Simulation summary

MoTlF4 in C2/c, monoclinic was studied in r²SCAN+U, where its conventional cell volume equals 395.3 Å³ and its number of atoms in the cell equals 24.

Ga5NiU in P4/mmm, tetragonal was studied in r2SCAN, where its unit cell volume equals 120.9 Å³ and its number of atoms in the cell equals 7.

Within PET-MAD-S 1.6 (machine-learned potential), CaBaH4 in P-6m2 is found to have a volume of the conventional unit cell of 86.66 Å³, a number of atoms in the cell of 6 and a volume per atom of 14.44 Å³.

MnP in Pnma was studied in LDA, where its conventional cell volume (8 atoms) equals 90.13 Å³ and its volume per atom equals 11.27 Å³.

ZnTe in F-43m, cubic was studied in RPBE, where its unit-cell volume equals 247.6 Å³ and its number of formula units Z equals 4.

AlZr in P4/mmm, tetragonal was studied in PBEsol, where its conventional cell volume (2 atoms) equals 37.58 Å³.

cubic SnRb2Br6 was studied in vdW-DF3-opt2, where its conventional cell volume (Z = 4) equals 1186 Å³.

Co3Fe13 in P4/mmm, tetragonal was studied in PBE, where its volume of the conventional unit cell equals 184.2 Å³ and its number of formula units Z equals 1.

Al6Ni3CoRu2 in Cmmm, orthorhombic was studied in PBE, where its unit cell volume equals 300.7 Å³ and its number of atoms in the cell equals 24.

Within r2SCAN, V3Ca7N9 in P-1, triclinic is found to have a unit cell volume of 547.6 Å³ and a number of atoms in the cell of 38.

Within r2SCAN, RhNaKO3 in C2/m, monoclinic is found to have a volume of the conventional unit cell (Z = 4) of 299.5 Å³.

Within r2SCAN, antiferroelectric orthorhombic HfPbO3 is found to have a unit cell volume (Z = 8) of 562.8 Å³.